Computed values

When Bi$_{4}$CuNiLa$_{2}$ (space group P-4m2, No. 115) is calculated with r2SCAN+rVV10, the La 5d electron count per atom (filled states) is 2.3, the La 4f electron count per atom (filled states) is 0.2, the occupied La 4f band center relative to the Fermi level is -1.50 eV, the Ni 3d electron count per atom (filled states) is 9.0, the occupied Ni 3d band center relative to the Fermi level is -1.37 eV and the Cu 3d electron count per atom (filled states) is 9.7.